First-principles data

crystal & measured & functional & density [g/cm³] & energy above competing phases [meV/atom] & cohesive energy [eV/atom] \\
\hline
brannerite-type V2CdO6 & density 4280 kg/m³, or 4.28 g/cm³ & r²SCAN+rVV10 & 4.89 & -25 & 5.49 \\